We ran DFT-r2SCAN on Ta4SnC2As (P-6m2) and found that its volume-normalised absorption cross-section of a small spherical particle in water over 400–700 nm is 15 μm²/μm³ and its volume-normalised absorption cross-section of a small spherical particle in water over 700–1350 nm is 5.0 μm²/μm³.
When NbW4Mo3 (Pmmm) is calculated with DFT-r2SCAN, the theoretical band gap in the presence of spin-orbit coupling is 0.00 eV.
We ran r2SCAN+rVV10 on the 121Sb Mössbauer spectrum of Sc5SbTe4 (I4/m) and found that its chemical isomer shift of antimony with respect to InSb is 1.72 mm/s, its Sb quadrupole coupling constant is -1.68 mm/s, its V_zz(Sb) is 3.84 ×10²¹ V/m² and its asymmetry parameter of the electric field gradient at Sb is 0.00.
We ran DFT-r2SCAN on Sr2InGe2 (P4/mbm) and found that its Drude plasma frequency is 3.27 eV, its Fermi-surface rms average of v_F is 5.21 ×10⁵ m/s, its ρ_0λ product is 26.1 ×10⁻¹⁶ Ω m², its smallest principal plasma frequency is 2.73 eV, its largest principal plasma frequency is 3.51 eV and its ρλ product along the best axis is 25.2 ×10⁻¹⁶ Ω m².
We ran DFT-r2SCAN on beta-BaZn2As2 (I4/mmm) and found that its interband absorption onset energy is 0.62 eV, its solar absorptance α_s (opaque) is 63 %, its visible light transmittance of a 10 nm film is 40 %, its bandwidth of hyperbolic dispersion is 0.00 eV and its mean imaginary dielectric constant ε₂ due to interband transitions at wavelengths of 800 to 2500 nm is 1.4.
When CdGe2O5 (P-1) is calculated with DFT-r2SCAN, the static ε_r is 12.9.
When ordered AgIn0.5Al0.5Te2 (I-4) is calculated with HSE06 with spin–orbit coupling, the undoped conductivity σ divided by scattering time τ at 900 K is 0.0011 ×10¹⁸ per Ω m s.
When C4H14O8P2Zn (C2/c) is calculated with r2SCAN+rVV10, the theoretical VBM–CBM gap is 5.93 eV.